| Formula | Symmetry | Theory | Remark | Magnetic moment per formula unit [μB] |
|---|---|---|---|---|
| NaCoF6 | R-3 | SCAN+rVV10 | another spin order may be lower | 2.0 |
| CaIrP | P2₁3 | r²SCAN | - | 0.00 |
| CoRuGeSi | Pm | GGA-PBE | another spin order may be lower | 0.52 |
| Cr₃NbHf₂N₆ | P3m1 | HSE | another spin order may be lower | 7.86 |
| Ti₃IrCo₂ | P3̄m1 | GGA-PBEsol | - | 2.41 |
| Hf₃Si | Cmcm | r²SCAN | - | 0.00 |
| Au₄GeO₄ | P4₂/n | r²SCAN | - | 0.00 |
| β-Ag₃VO₄ | - | r²SCAN | - | 0.00 |
| Ba₄RhBi | R3̄m | r2SCAN+rVV10 | - | 0.00 |
| Cr₂Sn₂O₇ | I4₁/amd | r²SCAN | - | 0.00 |
| ZrVBi | I4/mmm | HSE12s | other calculations of this phase find no net moment | 0.70 |
| Mg₂O | Fd3̄m | r²SCAN | - | 0.00 |
| SbAsTe2Se | R3m | r2SCAN+D4 | - | 0.00 |
| Ba₂FeRuO₆ | Fm3̄m | r2SCAN+U | - | 0.00 |
| FeCo₂Nb₂O₈ | C2/c | r²SCAN | another spin order may be lower | 10.00 |
| Li3FeAl2O6 | I-42d | r2SCAN+U | - | 0.00 |
| Ba₃SnN | P4/mmm | r²SCAN | the magnetic order is undecided | 0.81 |
| ZnMnGeO4 | Pnma | HSE | - | 0.00 |
| Cu₃MgSi₄O₁₂ | Pmma | r2SCAN+U | - | 0.00 |
| MnTiO4 | Cmmm | r2SCAN+U | - | 0.00 |
| PtSe₂ | P3̄m1 | r²SCAN | - | 0.00 |
| Mg₂Cu₃Al | R3̄m | r²SCAN | - | 0.00 |
| NaLa₂SbO₆ | P2₁/c | r²SCAN | - | 0.00 |
| Mn3SnC | Pm-3m | r²SCAN | other calculations of this phase find no net moment | 10.82 |